{"formula": "C28H26Cl6N4Pt", "sg": "P-1", "xc": "r2SCAN+rVV10", "CBM effective mass [m₀]": 29.00}
{"formula": "ThP2O6F2", "sg": "No. 164", "xc": "r2SCAN+rVV10", "CBM effective mass [m₀]": 7.60}
{"formula": "hexagonal cesium cadmium chloride", "xc": "r2SCAN+rVV10", "CBM effective mass [m₀]": 0.42}
{"formula": "FrAlO2", "sg": "No. 227", "xc": "r²SCAN", "CBM effective mass [m₀]": 0.29}
{"formula": "SrGaSiH", "sg": "No. 156", "case": "(10-10) biaxial strain, ε∥ = +2.4%, ε⊥ = 0", "xc": "r²SCAN", "remark": "doubtful: two programs disagree under PBEsol", "CBM effective mass [m₀]": 0.26}
{"formula": "rock-salt NaF", "sg": "Fm-3m", "xc": "GGA-PBEsol", "CBM effective mass [m₀]": 0.56}
{"formula": "MgSiPAs", "sg": "No. 9", "xc": "mTASK", "CBM effective mass [m₀]": 0.34}
{"formula": "C9H9NNaO7PS", "sg": "No. 2", "xc": "r2SCAN+rVV10", "CBM effective mass [m₀]": 4.00}
{"formula": "Cs4Bi2MnCl12", "sg": "R-3m", "xc": "r2SCAN+U+rVV10", "CBM effective mass [m₀]": 0.80}
{"formula": "AcSBr", "sg": "No. 14", "xc": "r2SCAN+rVV10", "CBM effective mass [m₀]": 0.96}
{"formula": "La8MgHf4O20", "sg": "Pm", "xc": "r²SCAN", "CBM effective mass [m₀]": 4.20}
{"formula": "C8H5ClN4", "sg": "P-1", "case": "at 4.5 GPa", "xc": "LDA", "CBM effective mass [m₀]": 1.24}
{"formula": "HgInAlTe2Se2", "sg": "No. 1", "xc": "r2SCAN+rVV10", "CBM effective mass [m₀]": 0.16}
{"formula": "UVF6", "sg": "Fm-3m", "xc": "r2SCAN+U", "CBM effective mass [m₀]": 24.00}
{"formula": "MgTe (magnesium telluride)", "sg": "No. 216", "xc": "MGGAC", "CBM effective mass [m₀]": 0.39}
{"formula": "NaRhSe2", "sg": "No. 166", "xc": "r²SCAN", "CBM effective mass [m₀]": 0.31}
{"formula": "RhSbTe", "sg": "Pca21", "xc": "r²SCAN", "CBM effective mass [m₀]": 1.00}
{"formula": "BiCu3Se3", "sg": "No. 148", "xc": "r²SCAN", "CBM effective mass [m₀]": 0.30}
{"formula": "Cd4HgS4Te", "sg": "No. 119", "xc": "r2SCAN+D3(BJ)-ATM", "CBM effective mass [m₀]": 0.10}
{"formula": "RbNa2P", "sg": "No. 59", "xc": "r²SCAN", "CBM effective mass [m₀]": 0.15}
{"formula": "Ca2SF2", "sg": "No. 164", "xc": "r²SCAN", "CBM effective mass [m₀]": 0.72}
{"formula": "CsSrSb", "sg": "No. 129", "xc": "HSE", "CBM effective mass [m₀]": 0.23}
{"formula": "ZnNiTiO4", "sg": "No. 91", "xc": "r2SCAN+U", "CBM effective mass [m₀]": 2.10}
{"formula": "Fe2Cr3O12", "sg": "No. 14", "xc": "r2SCAN+U", "CBM effective mass [m₀]": 21.00}
{"formula": "SrGaTaO5", "sg": "C2/c", "xc": "r²SCAN", "CBM effective mass [m₀]": 0.73}
{"formula": "normal spinel magnesium aluminate", "case": "(110) biaxial strain, ε∥ = -1.5%, ε⊥ = 0", "xc": "TASK", "CBM effective mass [m₀]": 0.43}
{"formula": "langbeinite-type K2Zn2(SO4)3", "xc": "r²SCAN", "CBM effective mass [m₀]": 0.51}
{"formula": "KPdPaTe3", "sg": "No. 63", "xc": "r2SCAN+rVV10", "CBM effective mass [m₀]": 17.00}
{"formula": "RbBiCr2O8", "sg": "Pnna", "xc": "r²SCAN", "CBM effective mass [m₀]": 1.80}
{"formula": "BaAu2GeS4", "sg": "No. 23", "xc": "r2SCAN+rVV10", "CBM effective mass [m₀]": 0.33}
{"formula": "Tb(HCO2)3 (terbium formate)", "sg": "No. 160", "xc": "r²SCAN", "CBM effective mass [m₀]": 1.30}
{"formula": "S (sulfur)", "sg": "No. 15", "case": "-1.5% biaxial strain parallel to (100)", "xc": "HSE06+D3", "CBM effective mass [m₀]": 0.94}